We ran PBEsol+DMFT on the Ti5TaCo4 (110) surface (P4/mmm) (4.2 Å slab) and found that its Sommerfeld coefficient γ is 35.72 mJ/(mol K²).